DFT results

CeFeSi (space group I41md) was studied in r2SCAN meta-GGA, where its cell volume V (12 atoms) equals 241.0 Å³.

Within r2SCAN+SOC, ScInGaAl (space group Pmmm) is found to have a cell volume V of 75.19 Å³ and a number of atoms in the cell of 4.

Within r2SCAN meta-GGA, Ag2HgGeSSe3 (space group Cm) is found to have a cell volume V (Z = 2) of 409.2 Å³.

Within r2SCAN meta-GGA, LaZnNb₂O₇Cl (space group P4/mmm, no. 123) is found to have a cell volume V (Z = 1) of 177.4 Å³.

Within DFT-LDA, the hafnium selenide HfSe₃ (space group P2₁/m, no. 11) is found to have a cell volume V of 177.6 Å³ and a number of atoms in the cell of 8.

Pb3SnO4 (space group P4mm) was studied in DFT-LDA, where its cell volume V (Z = 1) equals 146.3 Å³.

the indium aluminum antimonide InAlSb₂ (space group R3m, no. 160) was studied in DFT-LDA, where its cell volume V (hexagonal axes, 12 atoms) equals 373.8 Å³.

YMn2Co2Ga2Ge2 (space group I4mm) was studied in r2SCAN meta-GGA, where its cell volume V (Z = 2) equals 276.7 Å³.